DFT results

| crystal | space group | functional | volume [Å^3/atom] |
|---|---|---|---|
| NbNF | I41md | DFT (r2SCAN) | 14.6 |
| LiIn3Sb2Te2 | P-4m2 | DFT (r2SCAN) | 34.2 |
| Rh5GaAl4 | P4/mmm | DFT (r2SCAN) | 13.3 |
| CaCuSF | P4/nmm | DFT (r2SCAN) | 15.0 |